Calculated properties

Rh4IrZn5 [P4/mmm] was studied in r2SCAN, where its density of states at the Fermi energy equals 0.53 per eV per atom.
GaB2N2P [P3m1] was studied in r2SCAN+D3(BJ), where its ΔEf equals -0.2 eV atom⁻¹.
CdHgS2(100) [Pmn21, #31] (terminated by CdHgS2 over CdHgS2, from the bulk band edges) was studied in HSE06, where its surface ionization potential equals 6.1 eV.
Within SCAN+rVV10, MgZn3S2Te2 [Amm2] is found to have a calculated bandgap of 1.4 eV.
Within HSE06, Rh3AsP [I212121] is found to have a ΔEf of -0.8 eV atom⁻¹.
PtGe2Se6 [C2/m, #12] was studied in r2SCAN+D4, where its total magnetic moment per atom equals 0.0 μB/atom.
Within DD-RSH-CAM, Si on Ga's site in InGa2Sb3 [Cc] (site 4a at 0.0 0.42 -0.0) is found to have a (0/1+) charge transition level above the VBM of 0.74 eV and a (0/1+) charge transition level below the CBM of 0.00 eV.
Within r2SCAN, SrMnGe2 [P21/m] is found to have a resistivity × MFP, worst axis of 71.3 ×10⁻¹⁶ Ω m².
Within r2SCAN, a neutral Au-site vacancy (V_{Au}) (next to 3 Au, 4 Rh and 7 Zn) in Zn4Au3Rh2 [P-3m1, #164] (36-atom host supercell) is found to have an average DOS within approximately ±0.4 eV of the Fermi level of 0.264 states/eV per atom.
Within r2SCAN + spin-orbit coupling, Be2LiRbBr6 [R-3, #148] is found to have a spin-orbit-induced spin splitting in the valence band of 0.00 meV, a spin-splitting parameter α of the valence band of 0.00 eV Å, a SOC-induced conduction-band spin splitting of 0.00 meV and a SOC-induced spin-splitting parameter α (conduction band) of 0.00 eV Å.
Within r2SCAN, Ga3CuLa2 [Pmm2, #25] is found to have a La 5d PDOS at EF (states/eV/La atom) of 1.13, a La 4f PDOS at EF (states/eV/La atom) of 0.089, a Cu 3d PDOS at EF (states/eV/Cu atom) of 0.17, a Ga 4s PDOS at EF (states/eV/Ga atom) of 0.017 and a Ga 4p PDOS at EF (states/eV/Ga atom) of 0.64.
Within EAM (force field), Au5Mo [P2/m, #10] (+1.6% biaxial strain parallel to (001)) is found to have an energy difference ΔE with respect to the unstrained lattice of 1.475 meV per atom and an average in-plane stress (σxx + σyy)/2 (tensile > 0) of 0.802 GPa.
Within r2SCAN+U, GaIn2MnO6 [P1, #1] is found to have a shear modulus G of 75.5 GPa, an E-modulus of 198 GPa, a Poisson's ratio of 0.31, a mass per unit volume of 6.66 g/cm3, a K of 166 GPa and a universal anisotropy index A^U of 0.31.
Within r2SCAN, AgRu2La4 [Cc, #9] is found to have a mean net atomic charge of La from Bader analysis of 1.10 e, a mean net atomic charge of Ru from Bader analysis of -1.66 e and a mean net atomic charge of Ag from Bader analysis of -1.09 e.
Within HSE06 + spin-orbit coupling, the AlP0.5As0.5/Al0.9375In0.0625P heterojunction on a (001) GaP substrate is found to have a CBO (Al0.9375In0.0625P relative to AlP0.5As0.5) of -0.018 eV, a VBO (AlP0.5As0.5 relative to Al0.9375In0.0625P) of 0.316 eV, a calculated band gap of AlP0.5As0.5 of 1.852 eV and a calculated band gap of Al0.9375In0.0625P of 2.150 eV.
Within SevenNet-l3i5 (machine-learned potential), TaZrC [R3m, #160] is found to have an elastic modulus C44 of 39.28 GPa, a Poisson's ratio (Hill) of 0.346, a polycrystalline longitudinal sound velocity of 4.998 km s⁻¹, a transverse wave speed cT in a polycrystalline solid of 2.428 km s⁻¹ and an elastic Debye temperature θD of 324.6 K.
In5FeSc [P4/mmm, #123] was studied in r2SCAN, where its shear modulus G equals 33.7 GPa, its E-modulus equals 86.8 GPa, its Poisson's ratio equals 0.29, its mass per unit volume equals 7.36 g/cm3, its K equals 68.1 GPa and its universal anisotropy index A^U equals 0.12.
PbRuTeO6 [P312] (+1% biaxial strain in the (0001) plane) was studied in LAK, where its maximum spin magnetic moment on a single atom equals 1.496 μB.
Within r2SCAN, the (10-10) surface of CaCu5-type SrCu5 [P6/mmm] (ending in Cu over 2 Cu) is found to have a work function Φ of 4.4 eV.
lithium nitridoferrate(II) [P-1, #2] was studied in r2SCAN (remark: without LO-TO splitting), where its highest Γ-point phonon frequency equals 764 cm-1.
HgRuBr6 [C2/m] was studied in r2SCAN+rVV10, where its magnitude of the Ru spin magnetic moment with spin-orbit coupling equals 1.26 μB.
Within r2SCAN+rVV10, PbSnS2 [Amm2] (+1% biaxial strain in the (001) plane) is found to have a calculated lowest direct bandgap of 1.145 eV.
Zr2Mn [P-3m1] was studied in r2SCAN, where its mean net atomic charge of Zr from Bader analysis equals 0.47 e and its mean net atomic charge of Mn from Bader analysis equals -0.94 e.
Within PBEsol+DMFT, SrRhAl4Si2 [P4/mmm] is found to have a largest long-lived d-shell local moment in the paramagnetic state of 0.000 μB, a largest instantaneous d-shell magnetic moment of 1.071 μB and an effective mass enhancement of 1.005.
Within r2SCAN, MgYLa2C [P4/mmm, #123] is found to have a ΔEf of -0.2 eV atom⁻¹.
Within DD-r2SCANH with spin-orbit coupling, SnBeP2 [P-4m2, #115] is found to have a DD-r2SCANH minimum direct gap minus fundamental gap of 0.88 eV.
Gd2SiCl2 [P-3m1, #164] was studied in HSE06, where its calculated 1L band gap equals 0.40 eV.
RuMgSb [Pnma, #62] was studied in r2SCAN, where its average volume per atom equals 19 Å^3/atom.
Within r2SCAN+U and HSE06, TiCrBiO6 [P42nm, #102] is found to have a C11 of 243 GPa, a C12 of 169 GPa, a C13 of 145 GPa, a C33 of 414 GPa, a C44 of 96.3 GPa and a C66 of 200 GPa.
MgCd4O5 [I4/m] was studied in r2SCAN, where its average volume per atom equals 12 Å^3/atom.
YCuS2(001) grown on Li2Te(111) was studied in r2SCAN+rVV10 with HSE06 band edges, where its VBO (YCuS2 relative to Li2Te) equals -1.12 eV and its CBO (YCuS2 relative to Li2Te) equals -1.39 eV.
An O-site vacancy (V_{O}) in alpha-silver gallium oxide (reservoirs: phases into which the host would decompose) was studied in r2SCAN with HSE06 band edges (remark: further charges may be stable), where its formation energy with the Fermi level at midgap equals 2.84 eV.